First-principles data

Within GGA-PBEsol, tetragonal Cu1 F4 La1 (P4/mmm, No. 123) is found to have a conduction-band effective mass of 0.58 m_e.